We ran r2SCAN meta-GGA on Bi2GeSe5 (Pnma) and found that its cell volume V is 893.8 Å³ and its number of atoms in the cell is 32.

We ran r2SCAN meta-GGA on Cs4LuSc3O8 (P212121) and found that its cell volume V (64 atoms) is 1346 Å³.

We ran r2SCAN+rVV10 on Rb2AsTe3 (P-1) and found that its cell volume V is 477.0 Å³, its number of formula units Z is 2 and its volume per atom is 39.75 Å³.

We ran rVV10 on W3MoS5Se3 (P3m1) and found that its cell volume V is 235.2 Å³ and its number of formula units Z is 1.

We ran r2SCAN meta-GGA on In2Al5P3Sb4 (R3m) and found that its cell volume V (hexagonal axes, 42 atoms) is 1132 Å³.

When K2ZnSe2 (Immm) is calculated with SevenNet-l3i5 (machine-learned potential), the cell volume V is 292.6 Å³ and the number of formula units Z is 2.

When La3TiO6 (P-62m) is calculated with SevenNet-l3i5 (machine-learned potential), the cell volume V (10 atoms) is 205.4 Å³.

We ran optB86b-vdW on SiGeO4 (I-4) and found that its cell volume V is 179.0 Å³ and its number of formula units Z is 2.